r2SCAN meta-GGA run on TiAuIn(110) slab (F-43m), TiAuIn-terminated, with TiAuIn beneath finished: Ti surface-atom displacement along the outward normal, referenced to the slab center = -0.12 Å, Au surface-atom displacement along the outward normal, referenced to the slab center = -0.06 Å, In surface-atom displacement along the outward normal, referenced to the slab center = 0.01 Å
r2SCAN+rVV10 run on NbTeI3 (P2/c) finished: volume per atom = 35.7 Å^3/atom
r2SCAN meta-GGA run on Cu3SbS2 (C2/m) finished: ε1 at 633 nm = 1.4, Im(ε) at 633 nm = 11
r2SCAN+U run on Li2NiO3 (C2/m) finished: energy separation between the two highest valence bands = 0.11 eV
r2SCAN meta-GGA run on WIr (Cmmm) finished: first-shell Ir bond distance (max.) = 2.779 Å
r2SCAN meta-GGA run on Sc2FeAl4Si2 (I4/mmm) finished: incompressibility = 103 GPa
DFT (PBEsol) run on RbFeSe2 (I-4m2) (remark: not the ground state) finished: magnetization M = 0.32 Bohr magnetons per atom
r2SCAN+U+rVV10 shifted to the HSE06 gap run on Mn3FeCl8 (C2/m) finished: refractive index at 589 nm for light polarized at 19° to a = 1.83, n at 589 nm along the indicatrix axis 52° from the crystallographic c axis = 1.89, refractive index at 589 nm for light polarized along b = 1.89
r2SCAN+U run on Ba3CrSb2O9 (P-3m1) finished: electronic DOS at the Fermi energy = 0.077 per eV per atom
r2SCAN meta-GGA run on Mg2CuAu3 (Cmmm) finished: unscreened Drude plasma energy = 7.75 eV, minimum unscreened ħω_p over polarizations = 7.56 eV, Q_LSP (−ε′/ε″) at 633 nm = 1.4, total solar absorptance of an opaque surface = 18 %, visible light transmittance of a 10 nm film = 27 %, energy width ΔE of the hyperbolic window = 0.00 eV
r2SCAN meta-GGA run on Ba3MgAu3 (C2/m) finished: average partial charge on barium by Bader partitioning = 1.17 e, average partial charge on magnesium by Bader partitioning = 1.28 e, average partial charge on gold by Bader partitioning = -1.59 e
r2SCAN+rVV10 run on C12H18N4 (P21/c) finished: B/G = 2.43, speed of sound (longitudinal) = 3.79 km/s, shear wave velocity = 1.95 km/s, Debye velocity = 2.19 km/s, Debye temperature (ΘD) = 321 K, minimum lattice thermal conductivity κ_min = 1.0 W/mK